Simulation summary

| formula | space group | method | result |
|---|---|---|---|
| zirconium(IV) fluoride (ZrF$_{4}$) | #2 | r2SCAN meta-GGA | mean vibrational wavenumber of the Zr sublattice 241 cm^-1; mean vibrational wavenumber of the F sublattice 319 cm^-1 |
| CoO$_{10}$P$_{2}$Ti$_{2}$ | #14 | r2SCAN+U | mean vibrational wavenumber of the Co sublattice 206 cm^-1; mean vibrational wavenumber of the Ti sublattice 337 cm^-1; mean vibrational wavenumber of the P sublattice 648 cm^-1; mean vibrational wavenumber of the O sublattice 501 cm^-1 |
| alpha-Bi2O2(SeO3) | Aem2 | r2SCAN+rVV10 | mean vibrational wavenumber of the Bi sublattice 104 cm^-1; mean vibrational wavenumber of the Se sublattice 250 cm^-1; mean vibrational wavenumber of the O sublattice 378 cm^-1 |
| AgTaWO6 | R3 | r2SCAN meta-GGA | mean vibrational wavenumber of the Ag sublattice 90 cm^-1; mean vibrational wavenumber of the Ta sublattice 175 cm^-1; mean vibrational wavenumber of the W sublattice 193 cm^-1; mean vibrational wavenumber of the O sublattice 432 cm^-1 |